{"formula": "kieserite-type CoSeO₄·H₂O", "xc": "r²SCAN+U", "formation enthalpy [eV per atom]": -1.1}